Ga3NU5 [P63/mcm, No. 193]; DFT (r2SCAN); unit-cell volume 386.8 Å³; number of formula units Z 2
Ag10Au2In3Bi [Pmmm]; DFT (r2SCAN); volume of the conventional unit cell (16 atoms) 303.0 Å³